First-principles data

formula; space group; system; method; energy of a vacancy of In with the RPA's correction [eV]
As2 Ga1 In1; I-42d, no. 122; neutral missing In atom (VIn); r2SCAN with the RPA's correction; 3.75